Simulation summary

r2SCAN run on tetragonal Cs3OsO4 in I4/mmm, #139 (remark: the magnetic order is undecided) finished: total spin moment = 0.00 μB per formula unit
r2SCAN+rVV10 run on rhombohedral K3SeBr in R3c, #161 finished: net magnetic moment = 0.00 μB/formula unit
r2SCAN run on orthorhombic Nb2VIr5 in Amm2, #38 (remark: another spin order may be lower) finished: magnetic moment = 2.00 μB/formula unit
HSE06+D3 run on monoclinic Ba2AsF in P2_1/c, #14 finished: magnetic moment = 0.00 μB/formula unit